{"formula": "CrW2Se4S2", "sg": "Pc", "xc": "r2SCAN+rVV10", "principal component of the electric field gradient at the chromium site [×10²¹ V/m²]": -4.83, "electric field gradient asymmetry η at the chromium nucleus": 0.68, "Cr NQCC (absolute value) [MHz]": 17.5, "highest NQR transition frequency for Cr [MHz]": 9.41}
{"formula": "SrGaSn₂", "sg": "C2/c, monoclinic", "xc": "DFT (r2SCAN)", "ε_2 at 0.5 eV excluding the intraband (Drude) term": 48, "ε_2 at 0.75 eV excluding the intraband (Drude) term": 32, "ε_2 at 1 eV excluding the intraband (Drude) term": 31, "ε_2 at 1.25 eV excluding the intraband (Drude) term": 32, "ε_2 at 1.5 eV excluding the intraband (Drude) term": 34, "ε_2 at 2 eV excluding the intraband (Drude) term": 27}
{"formula": "bismuth disulfide (BiS₂)", "sg": "Cmc2₁, orthorhombic", "xc": "hybrid DFT (HSE06)", "theoretical minimum direct band gap [eV]": 1.52}
{"formula": "Co₃ZnIn₂", "sg": "P4/mmm, tetragonal", "xc": "DFT (r2SCAN)", "abs. cross section per particle volume (small sphere in water, 400–700 nm) [μm²/μm³]": 15, "abs. cross section per particle volume (small sphere in water, 700–1350 nm) [μm²/μm³]": 5.0}
{"formula": "NiPdSn", "sg": "P2₁/m, monoclinic", "xc": "DFT (r2SCAN)", "spectral reflectance R(λ) at 450 nm [%]": 49, "spectral reflectance R(λ) at 550 nm [%]": 57, "spectral reflectance R(λ) at 633 nm [%]": 61, "spectral reflectance R(λ) at 650 nm [%]": 62}
{"formula": "Ba₄Li₃AgP₄", "sg": "Imm2, orthorhombic", "xc": "AM05", "remark": "doubtful: it includes the strain energy of another functional's geometry", "ΔE_mix vs. P63/mmc BaAgP and P63/mmc BaLiP [meV per atom]": -0.178}
{"formula": "YCuIn", "sg": "P63/mmc", "xc": "DFT (r2SCAN)", "free-carrier plasma energy without interband screening [eV]": 4.99, "lowest of the three principal unscreened plasma energies [eV]": 4.07, "lowest plasmon frequency [eV]": 12.52, "plasmonic FOM (−Re ε/Im ε) at 633 nm": 0.55, "solar absorptivity of the opaque material [%]": 43, "VLT (10 nm film) [%]": 47}
{"formula": "anatase titanium dioxide", "case": "titanium–oxygen divacancy (V_Ti–V_O)", "xc": "hybrid DFT (HSE06)", "remark": "the host may rearrange around v_O–v_Ti(0)", "metastable acceptor ionization energy (-1/0) [eV]": 2.32, "metastable (-1/0) charge transition level below the CBM [eV]": 1.33}